DFT results

Crystal, Space group, Case, Functional, Heat of solution of Cu [eV], Heat of solution of Cu at saturation [eV], Change of volume by one atom of Cu [Å³], Excess of the heat at saturation over that from the element [eV]
Zr6C5, "C2/m, no. 12", dilute solid solution of copper, r2SCAN meta-GGA, 1.77, 1.94, 9.4, 0.16
Ta2C (tantalum hemicarbide), "Pbcn, no. 60", dilute solid solution of copper, r2SCAN meta-GGA, 2.99, 2.99, -2.9, 0.00